Simulation summary

[MACE-MPA-0 (machine-learned potential)] Si6Sn2CGe3 (space group Fmm2): conventional cell volume = 1050 Å³, number of atoms in the cell = 48
[DFT (r2SCAN)] GeN (space group #58): conventional cell volume = 117.0 Å³, number of formula units Z = 4, volume per atom = 14.63 Å³
[r2SCAN+rVV10] GaAgGeSe4 (space group #82): cell volume V = 355.3 Å³, number of atoms in the cell = 14
[DFT (PBE)] MnCr3NbTa (space group #160): cell volume (hexagonal axes, 18 atoms) = 246.5 Å³
[DFT (r2SCAN)] Li8NaNSe3 (space group #221): unit cell volume (13 atoms) = 194.7 Å³
[DFT (PBEsol)] Ni8Fe3Mn (space group #69): volume of the conventional unit cell = 515.9 Å³, number of atoms in the cell = 48
[r2SCAN+rVV10] Na3PO4 (tribasic sodium phosphate) (space group #31): conventional cell volume = 213.9 Å³, number of formula units Z = 2
[DFT (r2SCAN)] In4HfRu(BO3)6 (space group P-1): cell volume V (30 atoms) = 309.3 Å³
[hybrid DFT (HSE06)] BaSr3Ni4Si4 (space group I4mm): volume of the conventional unit cell = 587.6 Å³, number of formula units Z = 2, volume per atom = 24.48 Å³
[hybrid DFT (HSE06)] ordered Mg0.2Zn0.8Se (space group #156): unit cell volume = 476.4 Å³, number of atoms in the cell = 20
[DFT (PBEsol)] Sn2AuCuCa (space group #8): volume of the unit cell (Z = 2) = 224.2 Å³, volume per atom = 22.42 Å³
[DFT (r2SCAN)] TaSi (space group #65): unit cell volume = 62.31 Å³, number of atoms in the cell = 4, volume per atom = 15.58 Å³
[DFT (r2SCAN)] Ir7Co24Sc16Li (space group #12): unit cell volume = 1380 Å³, number of atoms in the cell = 96, volume per atom = 14.38 Å³
[optB88-vdW] SnHgS2 (space group R3m): unit-cell volume (hexagonal axes) = 328.4 Å³, number of formula units Z = 3
[r2SCAN+rVV10] AuNiRh4 (space group #123): unit-cell volume = 82.17 Å³, number of formula units Z = 1, volume per atom = 13.70 Å³
[DFT (PBEsol)] In2Cu9Ge (space group #123): unit-cell volume = 157.6 Å³, number of atoms in the cell = 12